Calculated properties

Crystal & Symmetry & Theory & Result \\
\hline
Li2CeFeH8 & P2/m, No. 10 & r2SCAN & mean Bader charge on lithium atoms 0.87 e; mean Bader charge on cerium atoms 1.92 e; mean Bader charge on iron atoms 0.56 e; mean Bader charge on hydrogen atoms -0.53 e \\
K2HgCdBr6 & R3, No. 146 & r2SCAN+rVV10 & mean Bader charge on potassium atoms 0.87 e; mean Bader charge on mercury atoms 0.79 e; mean Bader charge on cadmium atoms 1.08 e; mean Bader charge on bromine atoms -0.60 e \\
Ba4Ag3Ga & Pmm2, No. 25 & r2SCAN & mean Bader charge on barium atoms 1.09 e; mean Bader charge on silver atoms -1.09 e; mean Bader charge on gallium atoms -1.10 e \\
NaEuHgSb & F-43m, No. 216 & r2SCAN+rVV10 & mean Bader charge on sodium atoms 0.81 e; mean Bader charge on europium atoms 1.29 e; mean Bader charge on mercury atoms -0.61 e; mean Bader charge on antimony atoms -1.49 e \\
Ca3Ag6In5 & Immm, No. 71 & r2SCAN & mean Bader charge on calcium atoms 1.41 e; mean Bader charge on silver atoms -0.57 e; mean Bader charge on indium atoms -0.16 e \\
Ca2ZnIn2 & C2/m, No. 12 & r2SCAN & mean Bader charge on calcium atoms 1.36 e; mean Bader charge on zinc atoms -0.60 e; mean Bader charge on indium atoms -1.06 e \\
Au2SnBi & Pm, No. 6 & r2SCAN & mean Bader charge on gold atoms -0.63 e; mean Bader charge on tin atoms 0.66 e; mean Bader charge on bismuth atoms 0.60 e \\
Ca2AuAl3 & P63/mmc, No. 194 & r2SCAN & mean Bader charge on calcium atoms 1.30 e; mean Bader charge on gold atoms -2.70 e; mean Bader charge on aluminum atoms 0.03 e \\